First-principles data

GFN1-xTB (tight binding) gives GaP in P42/mnm a conventional cell volume of 189.5 Å³ and a number of formula units Z of 4. r2SCAN+D4 predicts that orthorhombic ZnGa<sub>2</sub>Br<sub>4</sub> in #70 has a conventional cell volume (56 atoms) of 1900 Å³. DFT (r2SCAN) predicts that tetragonal Ni<sub>3</sub>Pd<sub>12</sub>Cu in #123 has a conventional cell volume (Z = 1) of 224.8 Å³. DFT-PBEsol predicts that Ti2GeSi3 in P4/mmm has a conventional cell volume of 172.7 Å³, a number of atoms in the cell of 12 and a volume per atom of 14.39 Å³.